| Formula | Space group | Case | Method | 50% thermal conductivity accumulation frequency at 100 nm grain size [cm^-1] | 90% thermal conductivity accumulation frequency at 100 nm grain size [cm^-1] |
|---|---|---|---|---|---|
| AgCuGa2O4 | P-6m2, hexagonal | at 300 K | r2SCAN | 119 | 260 |